Simulation summary

RbAuP [Cmce] was studied in r²SCAN+rVV10, where its formation energy per atom equals -0.54 eV per atom. Tl3Sr2PaO6 [C2/m] was studied in r²SCAN, where its formation energy per atom equals -2.40 eV per atom. Within GGA-PBEsol, Pd2Si [Fm-3m] is found to have a formation energy per atom of -0.66 eV per atom. Measurements on Pd2Si (P-62m) find a formation enthalpy of -240 kJ/mol (298 K). Hf<sub>2</sub>ZrNi<sub>2</sub>Pt<sub>2</sub>As<sub>4</sub> [Pm, No. 6] was studied in r²SCAN, where its formation energy per atom equals -0.85 eV per atom. Within r²SCAN, La<sub>2</sub>RuSn<sub>2</sub> intermetallic [C2/m, No. 12] is found to have a formation energy per atom of -0.68 eV per atom. Within r²SCAN+rVV10, MnSbO<sub>2</sub>At [P2<sub>1</sub>/m, No. 11] is found to have a formation energy per atom of -1.28 eV per atom. Rb<sub>2</sub>Bi(ClO<sub>4</sub>)<sub>5</sub> [P-1, No. 2] was studied in r²SCAN, where its formation energy per atom equals -0.39 eV per atom. ordered SnSe<sub>0.8</sub>Te<sub>0.2</sub> [R-3m, No. 166] was studied in r²SCAN, where its formation energy per atom equals -0.38 eV per atom. α-Na<sub>2</sub>PtO<sub>3</sub> was studied in r²SCAN, where its formation energy per atom equals -1.33 eV per atom. Within optB88-vdW, ordered Ta<sub>0.5</sub>Nb<sub>0.5</sub>Mo [Pmmm, No. 47] (remark: doubtful: it includes the strain energy of another functional's geometry) is found to have a formation energy per atom of -0.10 eV per atom. Within TM, Nb<sub>3</sub>S<sub>5</sub>Se [P3m1, No. 156] (remark: doubtful: it includes the strain energy of another functional's geometry) is found to have a formation energy per atom of -1.13 eV per atom. Within r²SCAN+rVV10, lithium protactinium telluride (Li<sub>3</sub>PaTe<sub>4</sub>) [P2/c, No. 13] is found to have a formation energy per atom of -1.07 eV per atom. AgSb<sub>3</sub>Te<sub>4</sub> [I4/mmm, No. 139] was studied in r²SCAN+rVV10, where its formation energy per atom equals -0.03 eV per atom. VCr<sub>3</sub>Rh<sub>12</sub> intermetallic [P4/mmm, No. 123] was studied in r²SCAN, where its formation energy per atom equals -0.21 eV per atom. Ca<sub>2</sub>Mg<sub>2</sub>SiGe [Pmc2<sub>1</sub>, No. 26] was studied in MACE-MPA-0 (machine-learned potential), where its formation energy per atom equals -0.51 eV per atom. MgZn<sub>3</sub>Se<sub>2</sub>Te<sub>2</sub> [P3m1, No. 156] was studied in SevenNet-0 (machine-learned potential), where its formation energy per atom equals -0.67 eV per atom.